First-principles data

Q: What does HSE06 with spin–orbit coupling give for p-type carriers in Cs2LiYB6H24 (Fm-3)?
A: The maximum power factor divided by relaxation time at 300 K is 18 ×10¹⁰ W/(m K² s), the maximum power factor divided by relaxation time at 600 K is 38 ×10¹⁰ W/(m K² s) and the maximum power factor divided by relaxation time at 900 K is 50 ×10¹⁰ W/(m K² s).

Task: estimate the r2SCAN with spin–orbit coupling result for p-type carriers in MgCd3S4 (magnesium cadmium sulfide) (P-43m).
Answer: maximum power factor divided by relaxation time at 300 K 20 ×10¹⁰ W/(m K² s), maximum power factor divided by relaxation time at 600 K 55 ×10¹⁰ W/(m K² s) and maximum power factor divided by relaxation time at 900 K 85 ×10¹⁰ W/(m K² s)

Q: What does r2SCAN with spin–orbit coupling give for holes in La2Cu2O2SeS (P4mm)?
A: The maximum power factor divided by relaxation time at 300 K is 11 ×10¹⁰ W/(m K² s), the maximum power factor divided by relaxation time at 600 K is 24 ×10¹⁰ W/(m K² s) and the maximum power factor divided by relaxation time at 900 K is 34 ×10¹⁰ W/(m K² s).

Q: What does r2SCAN with spin–orbit coupling give for p-type carriers in intermetallic Cu4Al (P213) (remark: The undoped crystal's own electrons and holes change the coefficient by 10 μV/K or more up to 10²¹ per cm³ at 300 K, up to 10²¹ at 600 K and up to 10²¹ at 900 K, and the second set's often at heavier doping and lower temperature too. Those values hang on the overlap, and on giving electrons and holes the same relaxation time. r2SCAN can close a real gap. HSE06 gives these bands no gap)?
A: The maximum power factor divided by relaxation time at 300 K is 0.91 ×10¹⁰ W/(m K² s), the maximum power factor divided by relaxation time at 600 K is 0.97 ×10¹⁰ W/(m K² s) and the maximum power factor divided by relaxation time at 900 K is 0.87 ×10¹⁰ W/(m K² s).

Task: estimate the r2SCAN with spin–orbit coupling result for electrons as charge carriers in lithium monosilicide (I41/a) (remark: The undoped crystal's own electrons and holes change the coefficient by 10 μV/K or more up to 10¹⁹ per cm³ at 300 K, up to 10²⁰ at 600 K and up to 10²⁰ at 900 K, and the second set's often at heavier doping and lower temperature too. Those values hang on the gap, and on giving electrons and holes the same relaxation time. r2SCAN usually makes a gap too narrow. HSE06 gives these bands a gap of 0.23 eV).
Answer: maximum power factor divided by relaxation time at 300 K 16 ×10¹⁰ W/(m K² s), maximum power factor divided by relaxation time at 600 K 44 ×10¹⁰ W/(m K² s) and maximum power factor divided by relaxation time at 900 K 70 ×10¹⁰ W/(m K² s)

Q: What does r2SCAN with spin–orbit coupling give for electrons as charge carriers in Sr2CaMoO6 (strontium calcium molybdenum oxide) (Fm-3m)?
A: The maximum power factor divided by relaxation time at 300 K is 20 ×10¹⁰ W/(m K² s), the maximum power factor divided by relaxation time at 600 K is 52 ×10¹⁰ W/(m K² s) and the maximum power factor divided by relaxation time at 900 K is 72 ×10¹⁰ W/(m K² s).

Q: What does r2SCAN with spin–orbit coupling give for electrons in SrCaMgF6 (P-31c)?
A: The maximum power factor divided by relaxation time at 300 K is 3.1 ×10¹⁰ W/(m K² s) and the maximum power factor divided by relaxation time at 900 K is 17 ×10¹⁰ W/(m K² s).

Task: estimate the r2SCAN with spin–orbit coupling result for electrons as charge carriers in La4PdO7 (lanthanum palladium oxide) (C2/m) (remark: The undoped crystal's own electrons and holes change the coefficient by 10 μV/K or more up to 10¹⁸ per cm³ at 600 K and up to 10¹⁹ at 900 K, and the second set's often at heavier doping and lower temperature too. Those values hang on the gap, and on giving electrons and holes the same relaxation time. r2SCAN usually makes a gap too narrow. HSE06 gives these bands a gap of 2.17 eV).
Answer: maximum power factor divided by relaxation time at 300 K 13 ×10¹⁰ W/(m K² s), maximum power factor divided by relaxation time at 600 K 29 ×10¹⁰ W/(m K² s) and maximum power factor divided by relaxation time at 900 K 42 ×10¹⁰ W/(m K² s)

Task: estimate the r2SCAN with spin–orbit coupling result for p-type carriers in FeAsP (P21/c) (remark: The undoped crystal's own electrons and holes change the coefficient by 10 μV/K or more up to 10¹⁹ per cm³ at 600 K and up to 10²⁰ at 900 K, and the second set's often at heavier doping and lower temperature too. Those values, of which some even have their sign reversed, hang on the gap, and on giving electrons and holes the same relaxation time. r2SCAN usually makes a gap too narrow).
Answer: maximum power factor divided by relaxation time at 300 K 24 ×10¹⁰ W/(m K² s), maximum power factor divided by relaxation time at 600 K 41 ×10¹⁰ W/(m K² s) and maximum power factor divided by relaxation time at 900 K 46 ×10¹⁰ W/(m K² s)

Task: estimate the HSE06 with spin–orbit coupling result for electrons as charge carriers in Bi3SbTe6 (R-3m).
Answer: maximum power factor divided by relaxation time at 300 K 6.3 ×10¹⁰ W/(m K² s), maximum power factor divided by relaxation time at 600 K 12 ×10¹⁰ W/(m K² s) and maximum power factor divided by relaxation time at 900 K 26 ×10¹⁰ W/(m K² s)

Q: What does r2SCAN with spin–orbit coupling give for p-type carriers in intermetallic SrRh2Ga2 (Fddd) (remark: The undoped crystal's own electrons and holes change the coefficient by 10 μV/K or more up to 10¹⁹ per cm³ at 300 K, up to 10²⁰ at 600 K and up to 10²¹ at 900 K, and the second set's often at heavier doping and lower temperature too. Those values, of which some even have their sign reversed, hang on the gap, and on giving electrons and holes the same relaxation time. HSE06 gives these bands a gap of 0.05 eV)?
A: The peak relaxation-time-normalized power factor at 300 K with S at least 100 μV K⁻¹ in absolute value is 39 ×10¹⁰ W/(m K² s).

Q: What does r2SCAN with spin–orbit coupling give for p-type carriers in PdSnSe4 (palladium tin selenide) (C2/m) (remark: The undoped crystal's own electrons and holes change the coefficient by 10 μV/K or more up to 10¹⁹ per cm³ at 300 K, up to 10¹⁹ at 600 K and up to 10²⁰ at 900 K, and the second set's often at heavier doping and lower temperature too. Those values, of which some even have their sign reversed, hang on the gap, and on giving electrons and holes the same relaxation time. r2SCAN usually makes a gap too narrow. HSE06 gives these bands a gap of 0.32 eV)?
A: The peak relaxation-time-normalized power factor at 600 K with S at least 100 μV K⁻¹ in absolute value is 7.2 ×10¹⁰ W/(m K² s) and the peak relaxation-time-normalized power factor at 900 K with S at least 100 μV K⁻¹ in absolute value is 12 ×10¹⁰ W/(m K² s).

Q: What does HSE06 with spin–orbit coupling give for electrons as charge carriers in ZnPSeS2 (C2/m)?
A: The maximum power factor divided by relaxation time at 300 K is 12 ×10¹⁰ W/(m K² s), the maximum power factor divided by relaxation time at 600 K is 37 ×10¹⁰ W/(m K² s) and the maximum power factor divided by relaxation time at 900 K is 64 ×10¹⁰ W/(m K² s).

Q: What does r2SCAN with spin–orbit coupling give for electrons as charge carriers in Zn5TeSe4 (I-4m2)?
A: The maximum power factor divided by relaxation time at 300 K is 1.4 ×10¹⁰ W/(m K² s), the maximum power factor divided by relaxation time at 600 K is 3.8 ×10¹⁰ W/(m K² s) and the maximum power factor divided by relaxation time at 900 K is 6.8 ×10¹⁰ W/(m K² s).

Task: estimate the HSE06 with spin–orbit coupling result for p-type carriers in hafnium pentatelluride (Cmcm).
Answer: peak relaxation-time-normalized power factor at 300 K with S at least 100 μV K⁻¹ in absolute value 7.2 ×10¹⁰ W/(m K² s) and peak relaxation-time-normalized power factor at 600 K with S at least 100 μV K⁻¹ in absolute value 27 ×10¹⁰ W/(m K² s)

Q: What does r2SCAN with spin–orbit coupling give for electrons in CdSO4 (Cmcm)?
A: The maximum power factor divided by relaxation time at 300 K is 2.8 ×10¹⁰ W/(m K² s), the maximum power factor divided by relaxation time at 600 K is 7.7 ×10¹⁰ W/(m K² s) and the maximum power factor divided by relaxation time at 900 K is 14 ×10¹⁰ W/(m K² s).

Task: estimate the HSE06 with spin–orbit coupling result for electrons as charge carriers in thallium lead iodide (Cmcm).
Answer: peak relaxation-time-normalized power factor at 300 K with S at least 100 μV K⁻¹ in absolute value 2.4 ×10¹⁰ W/(m K² s), peak relaxation-time-normalized power factor at 600 K with S at least 100 μV K⁻¹ in absolute value 6.4 ×10¹⁰ W/(m K² s) and peak relaxation-time-normalized power factor at 900 K with S at least 100 μV K⁻¹ in absolute value 18 ×10¹⁰ W/(m K² s)

Task: estimate the HSE06 with spin–orbit coupling result for electrons as charge carriers in TaVO5 (tantalum vanadium oxide) (P4/n).
Answer: maximum power factor divided by relaxation time at 300 K 11 ×10¹⁰ W/(m K² s), maximum power factor divided by relaxation time at 600 K 26 ×10¹⁰ W/(m K² s) and maximum power factor divided by relaxation time at 900 K 40 ×10¹⁰ W/(m K² s)

Task: estimate the HSE06 with spin–orbit coupling result for electrons in BaSiTe3 (P-1).
Answer: maximum power factor divided by relaxation time at 300 K 14 ×10¹⁰ W/(m K² s), maximum power factor divided by relaxation time at 600 K 29 ×10¹⁰ W/(m K² s) and maximum power factor divided by relaxation time at 900 K 40 ×10¹⁰ W/(m K² s)

Task: estimate the r2SCAN with spin–orbit coupling result for p-type carriers in La2B4O9 (P-1) (remark: The holes are so heavy that they may hop rather than move in bands, which the calculation assumes).
Answer: maximum power factor divided by relaxation time at 300 K 6.2 ×10¹⁰ W/(m K² s), maximum power factor divided by relaxation time at 600 K 5.9 ×10¹⁰ W/(m K² s) and maximum power factor divided by relaxation time at 900 K 7.0 ×10¹⁰ W/(m K² s)

Task: estimate the HSE06 with spin–orbit coupling result for holes in LiAlSe2 (Pna21).
Answer: peak relaxation-time-normalized power factor at 300 K with S at least 100 μV K⁻¹ in absolute value 6.6 ×10¹⁰ W/(m K² s)

Q: What does r2SCAN with spin–orbit coupling give for holes in AlSe (P63/mmc)?
A: The maximum power factor divided by relaxation time at 300 K is 9.2 ×10¹⁰ W/(m K² s).

Task: estimate the r2SCAN with spin–orbit coupling result for p-type carriers in GaMg2SbN4 (Pmn21).
Answer: maximum power factor divided by relaxation time at 300 K 18 ×10¹⁰ W/(m K² s), maximum power factor divided by relaxation time at 600 K 44 ×10¹⁰ W/(m K² s) and maximum power factor divided by relaxation time at 900 K 58 ×10¹⁰ W/(m K² s)

Q: What does r2SCAN with spin–orbit coupling give for p-type carriers in LaInTe2 (lanthanum indium telluride) (Amm2) (remark: The undoped crystal's own electrons and holes change the coefficient by 10 μV/K or more up to 10¹⁹ per cm³ at 600 K and up to 10²⁰ at 900 K, and the second set's often at heavier doping and lower temperature too. Those values, of which some even have their sign reversed, hang on the gap, and on giving electrons and holes the same relaxation time. r2SCAN usually makes a gap too narrow. HSE06 gives these bands a gap of 0.41 eV)?
A: The peak relaxation-time-normalized power factor at 300 K with S at least 100 μV K⁻¹ in absolute value is 6.8 ×10¹⁰ W/(m K² s), the peak relaxation-time-normalized power factor at 600 K with S at least 100 μV K⁻¹ in absolute value is 17 ×10¹⁰ W/(m K² s) and the peak relaxation-time-normalized power factor at 900 K with S at least 100 μV K⁻¹ in absolute value is 40 ×10¹⁰ W/(m K² s).

Q: What does r2SCAN with spin–orbit coupling give for holes in CaBiO3 (R3)?
A: The maximum power factor divided by relaxation time at 300 K is 14 ×10¹⁰ W/(m K² s), the maximum power factor divided by relaxation time at 600 K is 21 ×10¹⁰ W/(m K² s) and the maximum power factor divided by relaxation time at 900 K is 21 ×10¹⁰ W/(m K² s).

Q: What does r2SCAN with spin–orbit coupling give for electrons as charge carriers in BaPdO3 (barium palladium oxide) (P63mc)?
A: The maximum power factor divided by relaxation time at 300 K is 18 ×10¹⁰ W/(m K² s), the maximum power factor divided by relaxation time at 600 K is 28 ×10¹⁰ W/(m K² s) and the maximum power factor divided by relaxation time at 900 K is 30 ×10¹⁰ W/(m K² s).

Task: estimate the HSE06 with spin–orbit coupling result for electrons as charge carriers in yttrium disulfide (C2/m).
Answer: maximum power factor divided by relaxation time at 300 K 8.4 ×10¹⁰ W/(m K² s), maximum power factor divided by relaxation time at 600 K 32 ×10¹⁰ W/(m K² s) and maximum power factor divided by relaxation time at 900 K 57 ×10¹⁰ W/(m K² s)

Task: estimate the HSE06 with spin–orbit coupling result for holes in K2P2S6 (Immm).
Answer: maximum power factor divided by relaxation time at 300 K 15 ×10¹⁰ W/(m K² s), maximum power factor divided by relaxation time at 600 K 28 ×10¹⁰ W/(m K² s) and maximum power factor divided by relaxation time at 900 K 40 ×10¹⁰ W/(m K² s)

Task: estimate the r2SCAN with spin–orbit coupling result for electrons in NaPb2IO6 (P21/c).
Answer: maximum power factor divided by relaxation time at 300 K 4.6 ×10¹⁰ W/(m K² s), maximum power factor divided by relaxation time at 600 K 13 ×10¹⁰ W/(m K² s) and maximum power factor divided by relaxation time at 900 K 19 ×10¹⁰ W/(m K² s)

Task: estimate the HSE06 with spin–orbit coupling result for electrons as charge carriers in Cs2PtH6 (cesium platinum hydride) (Fm-3m).
Answer: maximum power factor divided by relaxation time at 300 K 15 ×10¹⁰ W/(m K² s), maximum power factor divided by relaxation time at 600 K 38 ×10¹⁰ W/(m K² s) and maximum power factor divided by relaxation time at 900 K 55 ×10¹⁰ W/(m K² s)

Task: estimate the r2SCAN+U with spin–orbit coupling result for electrons in SrNiTeO6 (P312).
Answer: maximum power factor divided by relaxation time at 300 K 13 ×10¹⁰ W/(m K² s), maximum power factor divided by relaxation time at 600 K 23 ×10¹⁰ W/(m K² s) and maximum power factor divided by relaxation time at 900 K 24 ×10¹⁰ W/(m K² s)

Task: estimate the r2SCAN with spin–orbit coupling result for electrons in Ba3Ga2O6 (I4/mmm).
Answer: maximum power factor divided by relaxation time at 300 K 3.3 ×10¹⁰ W/(m K² s), maximum power factor divided by relaxation time at 600 K 8.7 ×10¹⁰ W/(m K² s) and maximum power factor divided by relaxation time at 900 K 14 ×10¹⁰ W/(m K² s)